Computed values

Within r2SCAN meta-GGA, TaW4Si10 in I4/mmm is found to have a N(EF) with SOC of 0.14 per eV per atom and a cohesive energy per atom with spin-orbit coupling (SOC) of 5.93 eV/atom.
Y5Sb4Se in I4/mmm was studied in r2SCAN+rVV10, where its N(EF) with SOC equals 0.22 per eV per atom.
Within r2SCAN meta-GGA, Pd2Pt2Cu in R-3m is found to have a N(EF) with SOC of 1.18 per eV per atom.
Within r2SCAN+rVV10, La4SnSbSe2 in P2/m is found to have a N(EF) with SOC of 0.31 per eV per atom.
Within r2SCAN meta-GGA, ZrWMn in Imma is found to have a N(EF) with SOC of 0.54 per eV per atom and a cohesive energy per atom with spin-orbit coupling (SOC) of 5.55 eV/atom.
Within r2SCAN meta-GGA, MgNiPt6 in P4/mmm is found to have a N(EF) with SOC of 0.93 per eV per atom and a cohesive energy per atom with spin-orbit coupling (SOC) of 4.98 eV/atom.
6H-Ba3CaIr2O9 in C2/c was studied in r2SCAN meta-GGA, where its N(EF) with SOC equals 0.52 per eV per atom.
Ba3Rh2HfO9 in P-3m1 was studied in r2SCAN meta-GGA, where its N(EF) with SOC equals 0.52 per eV per atom.
Within r2SCAN meta-GGA, K3Hg2 in Immm is found to have a N(EF) with SOC of 0.72 per eV per atom.
Ta2Mn3Fe in P63/mmc was studied in r2SCAN meta-GGA, where its N(EF) with SOC equals 0.73 per eV per atom and its cohesive energy per atom with spin-orbit coupling (SOC) equals 4.97 eV/atom.
Hf2TiAgN in P4/mmm was studied in r2SCAN meta-GGA, where its N(EF) with SOC equals 0.38 per eV per atom.
Within r2SCAN meta-GGA, Ac4Tc6O19 in I23 is found to have a N(EF) with SOC of 0.16 per eV per atom.
AgIn2Te3 in Imm2 was studied in r2SCAN+rVV10, where its N(EF) with SOC equals 0.23 per eV per atom.
Pd9Pt2Ag in P4/mmm was studied in r2SCAN meta-GGA, where its N(EF) with SOC equals 1.51 per eV per atom.
Within r2SCAN meta-GGA, Rh6AuGa5 in Cmmm is found to have a N(EF) with SOC of 0.22 per eV per atom.
Within r2SCAN meta-GGA, Ca3Zn2Sn4 in C2/m is found to have a N(EF) with SOC of 0.18 per eV per atom.
Li2AgPb in F-43m was studied in r2SCAN meta-GGA, where its N(EF) with SOC equals 0.26 per eV per atom.
Within r2SCAN+rVV10, Cu2SnTe4 in I-42m is found to have a N(EF) with SOC of 0.48 per eV per atom.
Within r2SCAN meta-GGA, Mg3Au2 in P-3m1 is found to have a N(EF) with SOC of 0.43 per eV per atom.
Within r2SCAN meta-GGA, Sr2Pd3AuSi4 in P-4m2 is found to have a N(EF) with SOC of 0.50 per eV per atom.
Yb3InC in Pm-3m was studied in r2SCAN meta-GGA, where its N(EF) with SOC equals 3.20 per eV per atom.
Li2Pd2Cd2InSn in P-4m2 was studied in r2SCAN meta-GGA, where its N(EF) with SOC equals 0.26 per eV per atom.
Within r2SCAN+rVV10, Y7BiSe5 in Cmcm is found to have a N(EF) with SOC of 0.51 per eV per atom.
SmRhSn in P-62m was studied in r2SCAN meta-GGA, where its N(EF) with SOC equals 0.79 per eV per atom.
Within r2SCAN+rVV10, SnSe3 in P21/m is found to have a N(EF) with SOC of 0.15 per eV per atom.
Y2PdSn in P21/m was studied in r2SCAN meta-GGA, where its N(EF) with SOC equals 0.24 per eV per atom.
Within r2SCAN meta-GGA, Ba2CuTaS6 in P-3m1 is found to have a N(EF) with SOC of 0.29 per eV per atom.
Sn3Sb2Te in Fddd was studied in r2SCAN+rVV10, where its N(EF) with SOC equals 0.46 per eV per atom.
CePt2 in Fd-3m was studied in r2SCAN meta-GGA, where its N(EF) with SOC equals 0.65 per eV per atom.
Ba6IrPtAg2 in R3 was studied in r2SCAN meta-GGA, where its N(EF) with SOC equals 0.72 per eV per atom.
Within r2SCAN meta-GGA, Co2RhIr2 in P-3m1 is found to have a N(EF) with SOC of 0.97 per eV per atom and a cohesive energy per atom with spin-orbit coupling (SOC) of 5.44 eV/atom.
Within r2SCAN meta-GGA, Pa8HfS17 in C2/m is found to have a N(EF) with SOC of 0.73 per eV per atom.